Calculated properties

compound & symmetry & method & average volume per atom [Å³ per atom] \\
\hline
Ba1 Mg3 Te5 Zn1 & P2$_{1}$3, cubic & r²SCAN+rVV10 & 33.7 \\
2H delafossite silver cobaltite & - & r²SCAN+U & 10.9 \\